Computed values

Within HSE06 with spin–orbit coupling, hole-type charge carriers in Cu₂ZnTiS₄ in I4̄2m is found to have a Seebeck coefficient at 300 K (doping 1e+18 per cm³) of 641 μV/K, a Seebeck coefficient at 300 K (doping 1e+19 per cm³) of 443 μV/K, a Seebeck coefficient at 300 K (doping 1e+20 per cm³) of 250 μV/K and a Seebeck coefficient at 300 K (doping 1e+21 per cm³) of 101 μV/K.
Electron transport in SrSi₇P₁₀ in P1 was studied in HSE06 with spin–orbit coupling, where its Seebeck coefficient at 300 K (doping 1e+18 per cm³) equals -414 μV/K, its Seebeck coefficient at 300 K (doping 1e+19 per cm³) equals -228 μV/K, its Seebeck coefficient at 300 K (doping 1e+20 per cm³) equals -106 μV/K and its Seebeck coefficient at 300 K (doping 1e+21 per cm³) equals -35 μV/K.
Within HSE06 with spin–orbit coupling, electron transport in MgP₂ in Cmce is found to have a Seebeck coefficient at 300 K (doping 1e+18 per cm³) of -291 μV/K, a Seebeck coefficient at 300 K (doping 1e+19 per cm³) of -121 μV/K and a Seebeck coefficient at 300 K (doping 1e+20 per cm³) of -52 μV/K.
Hole-type charge carriers in BaAg₂GeSeS₃ in Cm was studied in r2SCAN with spin–orbit coupling (remark: The undoped crystal's own electrons and holes change the coefficient by 10 μV/K or more up to 10¹⁸ per cm³ at 900 K, and the second set's often at heavier doping and lower temperature too. Those values hang on the gap, and on giving electrons and holes the same relaxation time. r2SCAN usually makes a gap too narrow. HSE06 gives these bands a gap of 1.44 eV), where its Seebeck coefficient at 300 K (doping 1e+18 per cm³) equals 414 μV/K, its Seebeck coefficient at 300 K (doping 1e+19 per cm³) equals 223 μV/K, its Seebeck coefficient at 300 K (doping 1e+20 per cm³) equals 75 μV/K and its Seebeck coefficient at 300 K (doping 1e+21 per cm³) equals 34 μV/K.